DFT results

Crystal, Symmetry, Method, Result
"TbMg(110) [Pm-3m]/Cu(110) [Fm-3m] interface, fit 2", -, r2SCAN+rVV10, work of separation 2.81 J/m²; shortest distance across 2.50 Å; contact potential -0.808 eV
cesium gallium hydride CsGaH₄, Pnma, DFT (r2SCAN), electron density of states mass 0.80 m_e; effective density of conduction states at 300 K 1.8e+19 per cm³; distance to the next conduction band 0.31 eV; hole mass 3.9 m_e; hole density of states mass 5.3 m_e; effective density of valence states at 300 K 3e+20 per cm³